Calculated properties

Within PET-OMat-S (machine-learned potential), LaNiCuZn (R3m) is found to have a volume of the conventional unit cell (hexagonal axes) of 226.3 Å³, a number of atoms in the cell of 12 and a volume per atom of 18.86 Å³.
monoclinic LiMnI₄ (P2/m) was studied in r2SCAN+U+rVV10, where its volume of the conventional unit cell (Z = 1) equals 191.7 Å³.
Within r²SCAN, rhombohedral HgBe₄SSe₄ (R3m) is found to have a volume of the conventional unit cell (hexagonal axes, 30 atoms) of 562.1 Å³.
Within r²SCAN, CsCl-type rhodium aluminide is found to have a volume of the conventional unit cell of 26.73 Å³, a number of atoms in the cell of 2 and a volume per atom of 13.37 Å³.
Within SevenNet-l3i5 (machine-learned potential), trigonal ordered InAs₀.₅Sb₀.₅ (P3m1) is found to have a volume of the conventional unit cell of 132.0 Å³ and a number of atoms in the cell of 4.
monoclinic CaMg₂Te₃ (C2/m) was studied in GGA-PBEsol, where its volume of the conventional unit cell (Z = 2) equals 329.9 Å³.
CsCl-type CdLa (Pm3̄m) was studied in r²SCAN, where its volume of the conventional unit cell equals 60.82 Å³ and its number of atoms in the cell equals 2.
cubic CsSrIrH₆ (F4̄3m) was studied in r2SCAN+SOC, where its volume of the conventional unit cell (Z = 4) equals 547.9 Å³.
Within GGA-PBE, orthorhombic Nb₃Hf₂C₂N₃ (Imm2) is found to have a volume of the conventional unit cell (Z = 2) of 228.0 Å³.
Within r2SCAN+rVV10, hexagonal RbPb₄(AsO₄)₃ (P6₃) is found to have a volume of the conventional unit cell of 656.4 Å³ and a number of formula units Z of 2.
Within r²SCAN, cubic ZrRu₃C (Pm3̄m) is found to have a volume of the conventional unit cell of 67.55 Å³ and a number of atoms in the cell of 5.
Within GGA-PBEsol, tetragonal Pr₂Ti₂O₅S₂ (I4/mmm) is found to have a volume of the conventional unit cell of 333.0 Å³, a number of formula units Z of 2 and a volume per atom of 15.14 Å³.